{"formula": "Sc4GaAl3N8", "sg": "R3m", "xc": "r2SCAN", "volume of the unit cell (hexagonal axes) [Å³]": 478.1, "number of formula units Z": 3}
{"formula": "SnPbSeTe", "sg": "P4/mmm", "xc": "r2SCAN", "volume of the unit cell (4 atoms) [Å³]": 125.0, "volume per atom [Å³]": 31.25}
{"formula": "RaAg2GeS4", "sg": "I222", "xc": "r2SCAN+rVV10", "cell volume V (16 atoms) [Å³]": 387.2}
{"formula": "Ag2CuAu9", "sg": "C2/m", "xc": "r2SCAN", "cell volume [Å³]": 408.9, "number of formula units Z": 2}
{"formula": "Cu2GaBS4", "sg": "I-4", "xc": "r2SCAN", "cell volume [Å³]": 260.0, "number of formula units Z": 2}
{"formula": "La3Ir4Ga4", "sg": "I-43m", "xc": "r2SCAN", "cell volume [Å³]": 458.7, "number of formula units Z": 2, "volume per atom [Å³]": 20.85}
{"formula": "Zr4Zn2O", "sg": "P-1", "xc": "r2SCAN", "cell volume V (Z = 1) [Å³]": 122.8}
{"formula": "Hg4MnB2O6", "sg": "Pnnm", "xc": "PBE+U", "unit cell volume [Å³]": 420.4, "number of atoms in the cell": 26}
{"formula": "O3-NaScO2", "sg": "R-3m", "xc": "PBEsol", "unit-cell volume (hexagonal axes) [Å³]": 139.2, "number of atoms in the cell": 12}
{"formula": "cubic lithium bismuthide", "xc": "PBEsol", "unit cell volume (16 atoms) [Å³]": 293.4, "volume per atom [Å³]": 18.34}
{"formula": "monoclinic barium bismuthate", "sg": "C2/m", "xc": "r2SCAN", "volume of the conventional unit cell (Z = 4) [Å³]": 331.4}
{"formula": "Hf3NbN3", "sg": "R3m", "xc": "SevenNet-0 (machine-learned potential)", "cell volume V (hexagonal axes) [Å³]": 277.4, "number of formula units Z": 3}
{"formula": "lithium cyanamide", "sg": "I4/mmm", "xc": "WC", "volume of the unit cell (10 atoms) [Å³]": 119.4}
{"formula": "Y3Si", "sg": "R-3m", "xc": "PET-OMat-S (machine-learned potential)", "unit cell volume (hexagonal axes) [Å³]": 351.1, "number of formula units Z": 3, "volume per atom [Å³]": 29.26}
{"formula": "LiAg2NbSe3S", "sg": "Cm", "xc": "PBEsol", "conventional cell volume (16 atoms) [Å³]": 445.0, "volume per atom [Å³]": 27.81}
{"formula": "potassium niobate", "sg": "R-3", "xc": "HSE06", "conventional cell volume (hexagonal axes) [Å³]": 541.8, "number of atoms in the cell": 30}
{"formula": "lead", "sg": "I41/amd", "xc": "r2SCAN", "cell volume (4 atoms) [Å³]": 128.7}
{"formula": "TiNbP4", "sg": "Cm", "xc": "r2SCAN", "conventional cell volume (Z = 2) [Å³]": 189.0}
{"formula": "MoW3", "sg": "Immm", "xc": "EAM (force field)", "conventional cell volume [Å³]": 127.1, "number of formula units Z": 2}
{"formula": "FeIr2NbO8", "sg": "Imm2", "xc": "LDA", "volume of the unit cell [Å³]": 242.3, "number of atoms in the cell": 24}
{"formula": "SrCu2Zn", "sg": "R-3m", "xc": "r2SCAN", "unit cell volume (hexagonal axes) [Å³]": 247.1, "number of atoms in the cell": 12}
{"formula": "Ca7Tl2AlO2", "sg": "Cmmm", "xc": "vdW-DF-cx", "unit-cell volume (Z = 2) [Å³]": 547.4}
{"formula": "Na2NpO2Br4", "sg": "C2/m", "xc": "r2SCAN+rVV10", "unit-cell volume [Å³]": 457.9, "number of formula units Z": 2}
{"formula": "Li2MgGeSeS3", "sg": "P1", "xc": "r2SCAN", "volume of the unit cell (Z = 1) [Å³]": 173.9, "volume per atom [Å³]": 21.74}
{"formula": "In4SbAs3", "sg": "P-43m", "xc": "revPBE", "volume of the unit cell [Å³]": 256.5, "number of formula units Z": 1}
{"formula": "V5MnOs4", "sg": "P4/mmm", "xc": "PBEsol", "cell volume (Z = 1) [Å³]": 129.8, "volume per atom [Å³]": 12.98}
{"formula": "AgCuGa4", "sg": "P4/mmm", "xc": "HSE12s", "volume of the conventional unit cell [Å³]": 107.9, "number of formula units Z": 1}
{"formula": "AgCu2", "sg": "P-3m1", "xc": "EAM (force field)", "volume of the conventional unit cell [Å³]": 42.17, "number of atoms in the cell": 3, "volume per atom [Å³]": 14.06}
{"formula": "Co4PtAl5", "sg": "P4/mmm", "xc": "HSE06", "volume of the conventional unit cell (Z = 1) [Å³]": 117.7}
{"formula": "ZrCo2H4", "sg": "I41/a", "xc": "MACE-MPA-0 (machine-learned potential)", "conventional cell volume [Å³]": 212.1, "number of atoms in the cell": 28}
{"formula": "NaLaRuH6", "sg": "F-43m", "xc": "r2SCAN+SOC", "volume of the unit cell [Å³]": 387.8, "number of formula units Z": 4}
{"formula": "Ga4NSb3", "sg": "Amm2", "xc": "PET-OMAD-S (machine-learned potential)", "conventional cell volume [Å³]": 376.1, "number of atoms in the cell": 16}